DFT results

Calculations on O7TiV2 (No. 33) with r2SCAN+U yield a shear modulus of 26 GPa and an elastic modulus (E) of 64 GPa.

Calculations on CeHf7O16 (No. 2) with Boltzmann equation in r2SCAN yield an average phonon broadening relative to mode frequency at room temperature from the BTE with the r2SCAN functional of 1.90 %.

With r2SCAN+U, we obtain for Ba2LaO6W (No. 12) a single-axis rms displacement u_rms (Ba, 0 K) of 0.040 Å, a single-axis rms displacement u_rms (La, 0 K) of 0.032 Å, a single-axis rms displacement u_rms (W, 0 K) of 0.027 Å and a single-axis rms displacement u_rms (O, 0 K) of 0.066 Å.

Calculations on defect chalcopyrite CdIn2Te4 (I-4) with HSE06 + spin-orbit coupling yield an undoped electrical conductivity over relaxation time at 900 K of 0.00062 ×10¹⁸ per Ω m s.